P6/mmm NdGa2(0001) on Fm-3m Rb2Se(111)
functional: r2SCAN+rVV10 with HSE06 band edges
remark: this method failed a lab check: a barrier's change between two metals on one substrate; 4f levels left out
electron barrier height: -0.0524 eV
hole barrier height: 2.68 eV

Hf/CdS(0001) metal-semiconductor junction
functional: r2SCAN with HSE06 band edges
remark: this method failed a lab check: a barrier's change between two contacts on one III–V crystal; this method failed a lab check: a barrier's change between two nitrides or other such compounds on Si or Ge
electron barrier height: -0.33 eV
hole barrier height: 2.50 eV